DFT results

* CsZr2Sb3O12 [R-3c], temperature: 300: PET-OMAD, anharmonic (SCPH), at 300 K, on a structure that the potential relaxed and DFT didn't volume at 300 K by SCPH in a learned potential 17.46 Å³ per atom